CsHf2Br9 in P2/c
functional: r2SCAN+rVV10
electrons per atom (filled shells, Cs 5p): 6.0
band centre from the valence band top (filled shells, Cs 5p): -6.59 eV
electrons per atom (filled shells, Hf 5d): 2.5
electrons per atom (filled shells, Br 4p): 5.3
band centre from the valence band top (filled shells, Br 4p): -1.50 eV

orthorhombic Tl2Cu2SnS4 in Ibam, No. 72, single point on the r2SCAN geometry
functional: HISS
calculated least direct gap: 1.83 eV

tetragonal Cs2KRbCa4Sb4 in I4mm, No. 107, -0.5% [100] uniaxial strain
functional: r2SCANh
calculated band gap: 2.4 eV

monoclinic Cu2ZnSnO4 in C2/m, No. 12
functional: r²SCAN
remark: doubtful
hole mass (harmonic mean over directions): 2.753 m_e